{"compound": "AlSe", "space_group": "P63/mmc", "method": "hybrid DFT (HSE06)", "formation energy from the elements [eV per atom]": -0.85}